Within r²SCAN, SnGe6As in P-3m1, No. 164 is found to have a unit-cell volume (Z = 2) of 386.2 Å³. Pt in I4/mmm, No. 139 was studied in WC, where its unit-cell volume equals 30.83 Å³ and its number of atoms in the cell equals 2. Within OFR2, C15 CaNi2 is found to have a unit-cell volume of 355.4 Å³ and a number of atoms in the cell of 24. Pt2Sc2O7 in Fd-3m, No. 227 was studied in r²SCAN, where its unit-cell volume equals 958.3 Å³ and its number of atoms in the cell equals 88. AgCuAs2S2 in Pmn21, No. 31 was studied in r²SCAN+D4, where its unit-cell volume (12 atoms) equals 250.7 Å³. La2Pd6In in P-3m1, No. 164 was studied in HSE06, where its unit-cell volume equals 181.5 Å³ and its number of formula units Z equals 1. MgCdIn in I41/amd, No. 141 was studied in r²SCAN, where its unit-cell volume (24 atoms) equals 535.4 Å³ and its volume per atom equals 22.31 Å³. NiAs-type NbS was studied in r²SCAN, where its unit-cell volume equals 62.44 Å³ and its number of atoms in the cell equals 4. Within GGA-PBEsol, Ag4Al in R-3m, No. 166 is found to have a unit-cell volume (hexagonal axes, Z = 3) of 246.2 Å³. GaTi3N4 in R-3m, No. 166 was studied in r²SCAN, where its unit-cell volume (hexagonal axes, Z = 6) equals 485.3 Å³. titanite-type CaSi2O5 was studied in MS1, where its unit-cell volume equals 326.8 Å³ and its number of formula units Z equals 4. MnP-type PdGe in Pnma, No. 62 was studied in vdW-DF-cx, where its unit-cell volume (8 atoms) equals 128.8 Å³. Within r²SCAN, Ti6OsGe in Pm-3, No. 200 is found to have a unit-cell volume (Z = 1) of 127.3 Å³. Within HISS+SOC, NbAs2 in C2/m, No. 12 is found to have a unit-cell volume of 212.1 Å³ and a number of formula units Z of 4. NbV2Sb in Ama2, No. 40 was studied in PET-MAD-S 1.6 (machine-learned potential), where its unit-cell volume equals 257.6 Å³ and its number of formula units Z equals 4. Within r²SCAN, YIn3S6 in P21/m, No. 11 is found to have a unit-cell volume (20 atoms) of 435.0 Å³.